{"formula": "ZnNb2B6", "sg": "P6/mmm", "xc": "PBEsol", "unit cell volume [Å³]": 80.98, "number of formula units Z": 1}
{"formula": "GaNi3", "sg": "Pm-3m", "xc": "MACE-MPA-0 (machine-learned potential)", "volume of the unit cell (4 atoms) [Å³]": 45.91}
{"formula": "MgTi4O8", "sg": "R-3m", "xc": "rSCAN", "unit cell volume (hexagonal axes, 39 atoms) [Å³]": 437.0, "volume per atom [Å³]": 11.21}
{"formula": "LaAl2Ge2", "sg": "P-3m1", "xc": "r²SCAN+rVV10", "volume of the unit cell (5 atoms) [Å³]": 111.4}
{"formula": "SrAlBO4", "sg": "Cc", "xc": "HSE06", "conventional cell volume [Å³]": 328.4, "number of formula units Z": 4, "volume per atom [Å³]": 11.73}
{"formula": "In2Al2PSb2As", "sg": "Cmm2", "xc": "r2SCAN", "unit cell volume (16 atoms) [Å³]": 447.7, "volume per atom [Å³]": 27.98}
{"formula": "TaCoAl5", "sg": "P4/mmm", "xc": "r2SCAN", "conventional cell volume (7 atoms) [Å³]": 105.9}
{"formula": "YMnFeSi2", "sg": "I-4m2", "xc": "r2SCAN", "unit cell volume [Å³]": 159.1, "number of atoms in the cell": 10}
{"formula": "PAt3O4", "sg": "Pbcn", "xc": "r²SCAN+rVV10", "unit cell volume (32 atoms) [Å³]": 728.0}
{"formula": "AuIrSe2", "sg": "R-3m", "xc": "r2SCAN", "unit cell volume (hexagonal axes) [Å³]": 267.6, "number of atoms in the cell": 12}
{"formula": "BaCuGe3", "sg": "I4mm", "xc": "HSE12", "unit cell volume [Å³]": 212.0, "number of atoms in the cell": 10}
{"formula": "LiSbSiO4", "sg": "P1", "xc": "r²SCAN+U", "volume of the unit cell [Å³]": 92.82, "number of atoms in the cell": 7, "volume per atom [Å³]": 13.26}
{"formula": "RbNaZnF6", "sg": "P312", "xc": "PBEsol", "cell volume V [Å³]": 157.7, "number of atoms in the cell": 9}
{"formula": "TaP", "sg": "I41md", "xc": "PBE", "unit-cell volume (8 atoms) [Å³]": 126.7}
{"formula": "Hf2Pb3C3Sn2", "sg": "R3m", "xc": "AM05", "unit cell volume (hexagonal axes, 30 atoms) [Å³]": 633.3, "volume per atom [Å³]": 21.11}
{"formula": "RbCrI3", "sg": "Pnma", "xc": "r²SCAN+rVV10", "unit cell volume [Å³]": 718.6, "number of atoms in the cell": 20}
{"formula": "K2WO4", "sg": "C2/m", "xc": "PBE", "unit-cell volume [Å³]": 541.2, "number of atoms in the cell": 28, "volume per atom [Å³]": 19.33}
{"formula": "In4BAsSb4", "sg": "R-3m", "xc": "PBEsol", "unit-cell volume (hexagonal axes, Z = 3) [Å³]": 719.8, "volume per atom [Å³]": 23.99}
{"formula": "Pd2ZrSi2", "sg": "I4/mmm", "xc": "LDA", "cell volume [Å³]": 152.3, "number of formula units Z": 2}
{"formula": "TiP2S6", "sg": "R3", "xc": "r2SCAN", "unit cell volume (hexagonal axes, Z = 3) [Å³]": 632.6}
{"formula": "InSb-I", "xc": "vdW-DF3-opt1", "volume of the unit cell (Z = 4) [Å³]": 279.1}
{"formula": "MnCl2", "sg": "C2/m", "xc": "rev-vdW-DF2", "cell volume [Å³]": 133.5, "number of atoms in the cell": 6}
{"formula": "LaGaOSe2", "sg": "Pbcm", "xc": "HSE06", "unit cell volume (Z = 4) [Å³]": 405.7}
{"formula": "BeZnSn2N4", "sg": "I-4", "xc": "PBEsol", "volume of the conventional unit cell [Å³]": 193.9, "number of atoms in the cell": 16, "volume per atom [Å³]": 12.12}
{"formula": "Pd6BBi2", "sg": "Fm-3m", "xc": "r2SCAN", "volume of the conventional unit cell (Z = 4) [Å³]": 598.0}
{"formula": "1T-HfSe2", "sg": "P-3m1", "xc": "rev-vdW-DF2", "unit cell volume (3 atoms) [Å³]": 74.48, "volume per atom [Å³]": 24.83}
{"formula": "Ti5MoSb2", "sg": "P-4m2", "xc": "r2SCAN", "conventional cell volume (Z = 1) [Å³]": 137.8, "volume per atom [Å³]": 17.23}
{"formula": "TaAg5", "sg": "P4/mmm", "xc": "EAM (force field)", "volume of the unit cell (Z = 1) [Å³]": 103.8}
{"formula": "Cs2Hg2Br2I3Cl", "sg": "Pm", "xc": "SevenNet-0 (machine-learned potential)", "remark": "doubtful: it relaxed to a cell whose proportions differ from the given one's by over 8%", "unit cell volume (10 atoms) [Å³]": 500.2, "volume per atom [Å³]": 50.02}
{"formula": "ZrSHBr", "sg": "Cm", "xc": "r²SCAN+D3(BJ)", "cell volume (Z = 2) [Å³]": 143.6}
{"formula": "MoRh6Pt2", "sg": "C2/m", "xc": "r2SCAN", "unit-cell volume [Å³]": 255.6, "number of atoms in the cell": 18}
{"formula": "Bi2Sb2S3Te3", "sg": "Cm", "xc": "PET-OMAD-S+D3(BJ) (machine-learned potential)", "cell volume [Å³]": 523.8, "number of atoms in the cell": 20}